{"formula": "Bi3 Cl1 F2 O3", "sg": "P4/nmm", "xc": "DFT (PBE)", "unit-cell volume [Å³]": 311.2, "number of atoms in the cell": 18}
{"formula": "CsCl-type KCl", "xc": "PET-OMAD-S (machine-learned potential)", "unit-cell volume [Å³]": 52.20, "number of formula units Z": 1}
{"formula": "Ca1 P1 Sb1 Zn2", "sg": "P3m1", "xc": "DFT (PBE)", "unit-cell volume [Å³]": 114.4, "number of formula units Z": 1}
{"formula": "YNbO4", "sg": "I41/amd", "xc": "DFT-LDA", "unit-cell volume (24 atoms) [Å³]": 337.1, "volume per atom [Å³]": 14.05}
{"formula": "zinc blende CdO", "xc": "DFT (PBE)", "unit-cell volume (Z = 4) [Å³]": 137.5, "volume per atom [Å³]": 17.19}
{"formula": "In3 Pb3 Tb2", "sg": "Pmmm", "xc": "r2SCAN+rVV10", "unit-cell volume [Å³]": 208.7, "number of formula units Z": 1}
{"formula": "B1 N1", "sg": "F-43m", "xc": "DFT-LDA", "unit-cell volume [Å³]": 46.06, "number of formula units Z": 4}
{"formula": "As1 Ba2 Cl2 Sb1 Sr2", "sg": "P2/m", "xc": "r2SCAN meta-GGA", "unit-cell volume (8 atoms) [Å³]": 290.3, "volume per atom [Å³]": 36.29}